MnCo3Ge2 [P-3m1]; r2SCAN; shear modulus of elasticity: 87 GPa; modulus of elasticity: 227 GPa